DFT results

Calculations on Li4Zn5Si3 in P-6m2 with r2SCAN+rVV10 yield a volume of the unit cell of 171.1 Å³ and a number of atoms in the cell of 12. With PET-OMAD-S (machine-learned potential), we obtain for Ag₂Al₃ in C2/m a volume of the unit cell (10 atoms) of 161.6 Å³. With PET-OMAD-S (machine-learned potential), we obtain for Hf₂MoRu₃Si₃ in Amm2 a conventional cell volume (18 atoms) of 265.6 Å³. With Stillinger-Weber (force field), we obtain for CdS in P3121 (remark: doubtful) a unit-cell volume of 146.0 Å³ and a number of formula units Z of 3. Calculations on AgAl₅ in P4/mmm with r²SCAN yield a volume of the conventional unit cell (Z = 1) of 96.90 Å³ and a volume per atom of 16.15 Å³. With r²SCAN, we obtain for Sr₂SO in P4/mmm a volume of the unit cell of 92.30 Å³ and a number of atoms in the cell of 4. Calculations on Pb₆TeSe₂S₃ in C2/m with PET-OMAD-S (machine-learned potential) yield a volume of the conventional unit cell (24 atoms) of 668.8 Å³ and a volume per atom of 27.87 Å³. With r2SCAN+rVV10, we obtain for 2H-SnS₂ in P3̄m1 a unit cell volume of 69.21 Å³, a number of atoms in the cell of 3 and a volume per atom of 23.07 Å³.